Formula	Space group	Theory	Mean electron mass [m_e]
GaBP2	P-4m2	optB88-vdW	0.26
wurtzite BeO	-	PBE+D3(BJ)	0.60